Simulation summary

Formula & Symmetry & System & Theory & Remark & Result \\
\hline
hexagonal intermetallic MgCu$_{6}$Al & P-6m2, no. 187 & - & DFT-PBEsol & - & density of states within about 0.4 eV of the Fermi level 0.301 states/eV per atom \\
tetragonal intermetallic Sc$_{6}$CoNi$_{3}$Zn$_{2}$ & I4mm, no. 107 & biaxially strained by -0.8% in the (001) plane & optB86b-vdW & - & density of states within about 0.4 eV of the Fermi level 0.721 states/eV per atom \\
trigonal strontium copper arsenide Sr$_{3}$Cu$_{4}$As$_{4}$ & P-3m1, no. 164 & $\mathrm{Ba_{Sr}}$ (site 2 of 2), 1/9 substitution & r2SCAN+rVV10 & - & density of states within about 0.4 eV of the Fermi level 0.360 states/eV per atom \\
orthorhombic ZrMoSi$_{4}$C$_{6}$ & Pmm2, no. 25 & - & DFT-HSE06 & - & density of states within about 0.4 eV of the Fermi level 0.129 states/eV per atom \\
CaBe2Ge2-type ThCo$_{2}$P$_{2}$ & - & $\mathrm{As_{P}}$ (4-fold site), 1/12 substitution & DFT-PBEsol & - & density of states within about 0.4 eV of the Fermi level 0.423 states/eV per atom; spin polarisation near the Fermi level 3.61 %; net spin moment of the cell 3.301 μB; largest spin moment on one atom 0.661 μB \\
tetragonal niobium vanadium fluoride NbVF$_{6}$ & I4/mmm, no. 139 & biaxially strained by +1% in the (110) plane & DFT-PBEsol & - & density of states within about 0.4 eV of the Fermi level 0.524 states/eV per atom; largest spin moment on one atom 2.262 μB; energy relative to the unstrained cell 2.298 meV/atom; mean in-plane stress, positive in tension 2.524 GPa \\
MgRh2ZnGa2 & P-3m1 & - & DFT-PBEsol & - & density of states within about 0.4 eV of the Fermi level 0.400 states/eV per atom \\
trigonal Mo$_{2}$SbTe$_{3}$ & P-3m1, no. 164 & - & rev-vdW-DF2 & - & density of states within about 0.4 eV of the Fermi level 0.787 states/eV per atom \\
orthorhombic intermetallic La$_{5}$Ir$_{2}$Sn & Fmmm, no. 69 & - & DFT-r2SCAN & - & density of states within about 0.4 eV of the Fermi level 0.903 states/eV per atom \\
Ti2TaSb & P42/mmc & Hf substituting for Ta, 1 in 8 & DFT-PBEsol & - & density of states within about 0.4 eV of the Fermi level 1.283 states/eV per atom \\
trigonal intermetallic InSnBi & P3m1, no. 156 & - & DFT-PBEsol & - & density of states within about 0.4 eV of the Fermi level 0.521 states/eV per atom \\
ZrIn2Ga & P4/mmm & neutral In-on-Ga antisite, 32-atom cell & HSE12 & - & density of states within about 0.4 eV of the Fermi level 0.315 states/eV per atom \\
Au4Cu & I4/mmm & Pt substituting for Au (next to 8 Au and 4 Cu), 1 in 20 & DFT-PBEsol & doubtful: the k-mesh, or the interpolation on it, may be too coarse & density of states within about 0.4 eV of the Fermi level 0.268 states/eV per atom \\
tetragonal tantalum aluminum gallium germanide Ta$_{8}$AlGaGe$_{2}$ & P422, no. 89 & biaxially strained by +1.2% in the (001) plane & r2SCAN+SOC & - & density of states within about 0.4 eV of the Fermi level 0.531 states/eV per atom; mean in-plane stress, positive in tension 4.670 GPa \\
Cu3Au-type PtCu$_{3}$ & - & $\mathrm{Y_{Pt}}$, 1/8 substitution & DFT-r2SCAN & - & density of states within about 0.4 eV of the Fermi level 0.369 states/eV per atom \\
antiperovskite Cu$_{4}$N & Pm-3m, no. 221 & - & MS1 & - & density of states within about 0.4 eV of the Fermi level 0.327 states/eV per atom \\